Rb2MnH6 (Fm-3m) by DFT-r2SCAN -> calculated band gap 3.73 eV
GaN6Sc2Zr3 (C2/m) by rSCAN -> calculated band gap 0.00 eV